{"formula": "Ga2Al2GeO8", "sg": "C2/m", "xc": "DFT-r2SCAN", "C44 [GPa]": 94.4, "C55 [GPa]": 87.1, "C66 [GPa]": 116, "C15 [GPa]": -36.8, "C25 [GPa]": -16.7, "C35 [GPa]": -21.8}
{"formula": "Sc2VMoO6", "sg": "R3", "xc": "r2SCAN+U and HSE06", "C11 [GPa]": 319, "C12 [GPa]": 171, "C13 [GPa]": 145, "C33 [GPa]": 267, "C44 [GPa]": 72.3, "C14 [GPa]": 0.1}
{"formula": "ScAgAuZn", "sg": "F-43m", "xc": "DFT-r2SCAN", "C11 [GPa]": 125, "C12 [GPa]": 104, "C44 [GPa]": 40.8}
{"formula": "TiFeNiIr", "sg": "Pmmm", "xc": "DFT-r2SCAN", "C44 [GPa]": 119, "C55 [GPa]": 127, "C66 [GPa]": 132}
{"formula": "beta-Hf2O(PO4)2", "xc": "DFT-r2SCAN", "C11 [GPa]": 297, "C12 [GPa]": 60.4, "C13 [GPa]": 74.6, "C22 [GPa]": 321, "C23 [GPa]": 164, "C33 [GPa]": 319}
{"formula": "Zr7As4", "sg": "C2/m", "xc": "DFT-r2SCAN", "C46 [GPa]": 7.5}
{"formula": "Sc2Au6In", "sg": "C2/m", "xc": "DFT-r2SCAN", "C44 [GPa]": 12.6, "C55 [GPa]": 48.5, "C66 [GPa]": 11.6, "C15 [GPa]": -1.6, "C25 [GPa]": 14.4, "C35 [GPa]": 2.2}
{"formula": "Ti4SnBiN2", "sg": "P-6m2", "xc": "DFT-r2SCAN", "C11 [GPa]": 243, "C12 [GPa]": 124, "C13 [GPa]": 75.7, "C33 [GPa]": 232, "C44 [GPa]": 69.4}
{"formula": "Mg6NiMnO8", "sg": "P4/mmm", "xc": "r2SCAN+U", "C11 [GPa]": 301, "C12 [GPa]": 102, "C13 [GPa]": 102, "C33 [GPa]": 305, "C44 [GPa]": 132, "C66 [GPa]": 134}
{"formula": "MnCo3Al4", "sg": "P4/mmm", "xc": "DFT-r2SCAN", "C11 [GPa]": 226, "C12 [GPa]": 100, "C13 [GPa]": 92.3, "C33 [GPa]": 250, "C44 [GPa]": 148, "C66 [GPa]": 149}
{"formula": "MgFe2B6", "sg": "Immm", "xc": "DFT-r2SCAN", "C44 [GPa]": 185, "C55 [GPa]": 157, "C66 [GPa]": 138}
{"formula": "Mg4Ag2Au3", "sg": "C2/m", "xc": "DFT-r2SCAN", "C11 [GPa]": 144, "C12 [GPa]": 68.5, "C13 [GPa]": 51.1, "C22 [GPa]": 143, "C23 [GPa]": 50.6, "C33 [GPa]": 161}
{"formula": "Pt2PdGe", "sg": "C2/m", "xc": "DFT-r2SCAN", "C46 [GPa]": 14.5}
{"formula": "Pt9GaAl2", "sg": "P4/mmm", "xc": "DFT-r2SCAN", "C11 [GPa]": 341, "C12 [GPa]": 198, "C13 [GPa]": 196, "C33 [GPa]": 340, "C44 [GPa]": 111, "C66 [GPa]": 114}
{"formula": "YPd4Sn3", "sg": "Pm", "xc": "DFT-r2SCAN", "C46 [GPa]": 9.5}
{"formula": "Pt3Ge", "sg": "C2/m", "xc": "DFT-r2SCAN", "C11 [GPa]": 281, "C12 [GPa]": 196, "C13 [GPa]": 194, "C22 [GPa]": 263, "C23 [GPa]": 172, "C33 [GPa]": 256}